Calculated properties

FePd3Sb8 (R-3) by r2SCAN -> size of the spin moment per iron atom with spin-orbit interaction included 2.38 μB